crystal & space group & method & result \\
\hline
In2AlPAs2 & Cm, No. 8 & PET-MAD-S 1.6 (machine-learned potential) & cell volume V (Z = 2) 306.4 Å³ \\
Sc3ZrSn2 & P-4m2 & LDA & cell volume V 132.5 Å³; number of atoms in the cell 6 \\
MoAgNi2 & I-4m2, No. 119 & PBEsol & cell volume V (Z = 2) 104.0 Å³ \\
Cu2AlN2I & I-4m2, No. 119 & SevenNet-l3i5 (machine-learned potential) & cell volume V 165.2 Å³; number of atoms in the cell 12 \\
Be2Sc2Al4O11 & C2/c, No. 15 & r²SCAN & cell volume V (Z = 4) 716.7 Å³; volume per atom 9.430 Å³ \\
Zr5Fe4Au & P4/mmm, No. 123 & r²SCAN & cell volume V 173.6 Å³; number of atoms in the cell 10; volume per atom 17.36 Å³ \\
WC-type tantalum carbide & P-6m2, No. 187 & r²SCAN & cell volume V (Z = 1) 22.99 Å³; volume per atom 11.49 Å³ \\
NaAlTe2 & C2 & PET-OMat-S (machine-learned potential) & cell volume V 754.2 Å³; number of formula units Z 4 \\